{"formula": "low-pressure magnesium boronitride", "xc": "perturbation theory (r2SCAN)", "electronic dielectric constant supplied to AMSET": 3.8}
{"formula": "NaMgSb", "sg": "P4/nmm", "case": "temperature: 900, bands: hse06, carriers: holes, doping: 19", "xc": "perturbation theory (r2SCAN)", "electronic dielectric constant supplied to AMSET": 7.7}
{"formula": "ZrIBr", "sg": "Pnnm, No. 58", "case": "temperature: 900, bands: hse06, carriers: holes, doping: 19", "xc": "perturbation theory (r2SCAN)", "electronic dielectric constant supplied to AMSET": 10.0}
{"formula": "half-Heusler ZrIrAs", "case": "temperature: 300, bands: hse06, carriers: holes, doping: 19", "xc": "perturbation theory (r2SCAN)", "electronic dielectric constant supplied to AMSET": 16.7}
{"formula": "MgCdTeS", "sg": "R3m", "xc": "perturbation theory (r2SCAN)", "electronic dielectric constant supplied to AMSET": 5.5}
{"formula": "Ag₂AuSn₅P₆", "sg": "Cm, No. 8", "xc": "perturbation theory (r2SCAN)", "electronic dielectric constant supplied to AMSET": 17.2}
{"formula": "Ba₂GaGeP", "sg": "P2₁/m, No. 11", "xc": "perturbation theory (r2SCAN)", "electronic dielectric constant supplied to AMSET": 15.7}
{"formula": "NaSiB₃", "sg": "Pnma, No. 62", "case": "temperature: 300, bands: hse06, carriers: electrons, doping: 19", "xc": "perturbation theory (r2SCAN)", "electronic dielectric constant supplied to AMSET": 10.3}
{"formula": "ordered CuIn₀.₅Ga₀.₅S₂", "sg": "I-4, No. 82", "xc": "perturbation theory (r2SCAN)", "electronic dielectric constant supplied to AMSET": 7.9}